## PbAl6P6Te2S24 (#1)
r²SCAN+rVV10 results
mean atomic volume: 26 Å³ per atom

## Sr4Au3Ge (#25)
DFT (r2SCAN) results
mean atomic volume: 29 Å³ per atom